Simulation summary

Task: estimate the r2SCAN meta-GGA result for orthorhombic BeHgZnS₃ (space group #44) (+0.75% biaxial strain parallel to (100)) (remark: without LO-TO splitting).
Answer: highest-frequency Γ mode without LO–TO splitting 537 cm^-1

Task: estimate the r2SCAN meta-GGA result for monoclinic Ag₄SF₄ (space group #12).
Answer: avg. Bader vol. (Ag) 16.8 Å^3, avg. Bader vol. (S) 17.7 Å^3 and avg. Bader vol. (F) 14.1 Å^3

Q: What does r2SCAN meta-GGA give for Lu4Hf3O12 (space group P-1)?
A: The spin-orbit-corrected cohesive energy E_coh is 7.47 eV atom⁻¹.

Task: estimate the r2SCAN+U and HSE06 result for monoclinic AgFe₂F₈ (space group #12).
Answer: static k value 9

Q: What does r2SCAN+rVV10 shifted to the HSE06 gap give for SiBrCl (space group Cc)?
A: The static refractive index n(0) is 1.85, the electronic part of the relative permittivity (ε_el) is 3.42, the index of refraction at 589 nm is 1.94, the zero-frequency electronic birefringence Δn(0) is 0.082, the birefringence at 589 nm is 0.222 and the lowest photon energy with direct absorption coefficient α_dir ≥ 1 μm⁻¹ is 2.71 eV.

Q: What does MS2 give for monoclinic TlMgAlI₂Br₄ (space group #5) (remark: doubtful: it includes the strain energy of another functional's geometry)?
A: The E_f is -1.2 eV atom⁻¹.

Q: What does r2SCAN meta-GGA give for tetragonal Ti₂MoRh (space group #123)?
A: The Mo NQCC (absolute value) is 3.32 MHz, the frequency of the uppermost Mo NQR line is 0.996 MHz, the V_zz at the Rh nucleus is 9.65 ×10²¹ V/m² and the rhodium electric field gradient (EFG) asymmetry parameter is 0.00.

Task: estimate the r2SCAN meta-GGA result for Ni at an interstitial site (Niᵢ) in a-Si₃₆.₃₆N₁₈.₁₈O₄₅.₄₅ (at.%) (site-averaged, E_F at VBM, μ_Ni from fcc Ni) (remark: the same calculation in HSE06 failed its lab check in oxides; a learned potential made the glass).
Answer: formation energy of the defect with charge +2 0.72 eV, formation energy of the defect with charge +1 0.84 eV and formation energy of the defect with charge 0 2.83 eV

Task: estimate the r2SCAN meta-GGA result for rhombohedral In₆MoO₁₂ (space group #148).
Answer: static k value 73

Task: estimate the r2SCAN meta-GGA result for tetragonal Zn₅Al (space group #123).
Answer: V_zz at the Al nucleus 0.90 ×10²¹ V/m², aluminum electric field gradient (EFG) asymmetry parameter 0.00, Al NQCC (absolute value) 3.21 MHz and frequency of the uppermost Al NQR line 0.962 MHz

Task: estimate the r2SCAN meta-GGA result for hexagonal Y₂InN (space group #194).
Answer: E_f -1.2 eV atom⁻¹

Q: What does r2SCAN+rVV10 give for LuCu4 (space group I4/m)?
A: The volume per atom is 14 A^3/atom.

Task: estimate the r2SCAN+U and HSE06 result for triclinic FeV(P₂O₇)₂ (space group #1).
Answer: ω_LO,max 1285 cm^-1

Task: estimate the r2SCAN meta-GGA result for trigonal Mg₄CdS₅ (space group #156).
Answer: F_vib including zero-point energy at 50 K 43 meV per atom, F_vib including zero-point energy at 100 K 40 meV per atom, F_vib including zero-point energy at 200 K 25 meV per atom, F_vib including zero-point energy at 298 K 1 meV per atom, F_vib including zero-point energy at 600 K -113 meV per atom and F_vib including zero-point energy at 1000 K -323 meV per atom

Task: estimate the PBEsol+DMFT result for cubic MoRu (space group #221).
Answer: max. long-lived d moment (PM state) 0.363 Bohr magnetons, largest unscreened (instantaneous) d-shell local moment 1.824 Bohr magnetons and quasiparticle mass enhancement 1.351

Task: estimate the r2SCAN meta-GGA result for hexagonal Ti₃Ni₂Al₃ (space group #189).
Answer: resistivity × MFP, worst axis 23.1 ×10⁻¹⁶ Ω m²